Computed values

compound	symmetry	system	functional	result
hexagonal TiCu3Al2	P6_3/mmc, #194	-	r2SCAN	nearest neighbours (Cu–Al) 2.42 Å; nearest neighbours (Ti–Cu) 2.67 Å
orthorhombic BaCuScS3	Cmcm, #63	at a temperature of 600 K	r2SCAN	frequency below which heat is carried (50%) 59 cm-1; frequency below which heat is carried (90%) 182 cm-1
Ba3P2S8	P21/c	-	r2SCAN+rVV10	mean Bader basin volume (Ba) 26.5 Å³; mean Bader basin volume (P) 9.8 Å³; mean Bader basin volume (S) 29.3 Å³
hexagonal CaLaAu2Sb2	P6_3/mmc, #194	-	r2SCAN+rVV10	states at the Fermi level per eV per atom of its element (Ca 3d) 0.20; states at the Fermi level per eV per atom of its element (La 5d) 0.81; states at the Fermi level per eV per atom of its element (La 4f) 0.050; states at the Fermi level per eV per atom of its element (Au 5d) 0.093; states at the Fermi level per eV per atom of its element (Sb 5s) 0.006; states at the Fermi level per eV per atom of its element (Sb 5p) 0.25